DFT results

vdW-DF-C09 run on Na2AuCoO4 (No. 6) finished: largest spin moment on one atom = 1.503 μB
r2SCAN+rVV10 with HSE06 band edges run on In4As3P (No. 25), carbon replacing arsenic (CAs), site 2g at 0 0.25 0.75, in the growth that favours it most finished: formation energy with Fermi level in mid gap = 2.52 eV
DFT (r2SCAN) run on KNaNbOF5 (No. 129) finished: isochoric specific heat at 298 K = 0.716 J/(g K)
DFT (r2SCAN) run on InGa6TcSi8O28 (No. 1) finished: density = 4.46 g/cm³, cohesive energy = 5.73 eV/atom
DFT (r2SCAN) run on Sc2VNi9 (No. 123) finished: interband ε2 (0.5 eV) = 13, interband ε2 (0.75 eV) = 36, interband ε2 (1 eV) = 42, interband ε2 (1.25 eV) = 49, interband ε2 (1.5 eV) = 54, interband ε2 (2 eV) = 38
DFT (r2SCAN) run on TaFePt2 (No. 123) finished: resistivity times mean free path along worst axis = 20.0 ×10⁻¹⁶ Ω m²
DFT (r2SCAN) run on Li3TiF8 (No. 63) finished: field gradient Vzz (Ti) = 1.11 ×10²¹ V/m², field gradient's asymmetry (Ti) = 0.01, quadrupole coupling size (Ti) = 6.61 MHz, highest NQR line (Ti) = 1.42 MHz
DFT-LDA run on KHIBr (No. 186) (remark: doubtful: it includes the strain energy of another functional's geometry) finished: energy of mixing from KHBr2 and KHI2 in the P63/mmc structure = 3.800 meV/atom
r2SCAN+rVV10 run on AgSn4Se5 (No. 87) finished: mean Bader basin volume (Ag) = 20.5 Å³, mean Bader basin volume (Sn) = 22.2 Å³, mean Bader basin volume (Se) = 28.5 Å³
DFT (r2SCAN) run on BiGaTeO6 (No. 149) finished: highest polar longitudinal frequency = 724 cm-1
r2SCAN+rVV10 run on Sr4Rh (0 1 0) surface (No. 64) finished: work function = 2.63 eV
HSE06 + SOC run on scheelite LuNbO4 (I41/a), holes finished: Seebeck coefficient at 900 K (doping 1e+18 per cm³) = 848 μV/K, Seebeck coefficient at 900 K (doping 1e+19 per cm³) = 650 μV/K, Seebeck coefficient at 900 K (doping 1e+20 per cm³) = 452 μV/K, Seebeck coefficient at 900 K (doping 1e+21 per cm³) = 254 μV/K
r2SCAN+U run on WSi2O6 (No. 15) finished: density = 5.02 g/cm³, energy above competing phases = 84 meV/atom
DFT (r2SCAN) run on CaFe2P2 (I4/mmm), (001) surface, ending in half a plane of Ca over P finished: outer atoms move out from slab middle (Ca) = -0.41 Å
DFT (r2SCAN) run on TlEuMo2O8 (No. 60) finished: bulk modulus = 38 GPa
DFT (r2SCAN) run on Ti5TaAl2 (Pbam) finished: mean Bader charge (Ti) = 0.63 e, mean Bader charge (Ta) = -1.21 e, mean Bader charge (Al) = -0.97 e
r2SCAN+rVV10 run on glassy Ti0.92Pb0.08O1.92 (remark: a learned potential made the glass; this method failed its lab check; its conductivities tend to be low) finished: Allen-Feldman thermal conductivity (100 K) = 0.474 W/(m K), Allen-Feldman thermal conductivity (150 K) = 0.708 W/(m K), Allen-Feldman thermal conductivity (200 K) = 0.879 W/(m K), Allen-Feldman thermal conductivity (250 K) = 1.00 W/(m K), Allen-Feldman thermal conductivity (400 K) = 1.20 W/(m K), Allen-Feldman thermal conductivity (500 K) = 1.26 W/(m K)
DFT (r2SCAN) run on Sr2Mg4Ag3Zn (P-4m2) finished: formation energy = -0.16 eV per atom
r2SCAN+rVV10 run on RbDyS2 (No. 166), at 300 K finished: lattice thermal conductivity within one 100 nm grain (a) = 4.0 W/(m K), lattice thermal conductivity within one 100 nm grain (b) = 4.0 W/(m K), lattice thermal conductivity within one 100 nm grain (c) = 1.9 W/(m K)
hybrid DFT (HSE06) run on AgBiMo2O8 (No. 82) finished: calculated least direct gap = 3.54 eV, calculated band gap with spin-orbit coupling = 2.95 eV, calculated least direct gap with spin-orbit coupling = 3.05 eV
r2SCAN+rVV10 run on PtC10N2H10Cl4 (No. 12) finished: energy above hull = 188 meV/atom, cohesive energy = 4.73 eV/atom, density = 2.69 g/cm³, formation energy with spin-orbit coupling = -0.228 eV/atom
r2SCAN+rVV10 run on Rb2SnBr5Cl (No. 107) finished: field gradient Vzz (Cl) = 16.4 ×10²¹ V/m², field gradient's asymmetry (Cl) = 0.00, quadrupole coupling size (Cl) = 32.4 MHz, highest NQR line (Cl) = 16.2 MHz
r2SCAN + SOC run on Ca2PN3 (No. 64), holes finished: Seebeck coefficient at 300 K (doping 1e+18 per cm³) = 591 μV/K, Seebeck coefficient at 300 K (doping 1e+19 per cm³) = 393 μV/K, Seebeck coefficient at 300 K (doping 1e+20 per cm³) = 199 μV/K, Seebeck coefficient at 300 K (doping 1e+21 per cm³) = 50 μV/K
DFT (r2SCAN) run on Pd6BiSe (No. 166) finished: interband ε2 (3 eV) = 15, interband ε2 (5 eV) = 6.0